Calculated properties

Zn2Au4Y3La3 (space group I4/mmm); r²SCAN+SOC; cell volume V 594.3 Å³; number of atoms in the cell 24
AgCu2AsO4 (space group I4/mcm); r²SCAN+rVV10; cell volume V (Z = 4) 455.4 Å³
TiIn2O2 (space group C2/m); r2SCAN meta-GGA; cell volume V (Z = 4) 360.8 Å³; volume per atom 18.04 Å³
MnW2Ti (space group P4/nmm); DFT (PBEsol); cell volume V 114.3 Å³; number of atoms in the cell 8
V2WCN2 (space group Pm); DFT (PBEsol); cell volume V 58.90 Å³; number of formula units Z 1; volume per atom 9.817 Å³
berthierite (FeSb2S4); r²SCAN+D3 (remark: D3 may have made this false); cell volume V 601.7 Å³; number of formula units Z 4; volume per atom 21.49 Å³
Cu3KS2 (space group C2/m); revPBE+D3; cell volume V 401.5 Å³; number of formula units Z 4
Mn2AgAu8 (space group C2/m); r2SCAN meta-GGA; cell volume V 376.9 Å³; number of formula units Z 2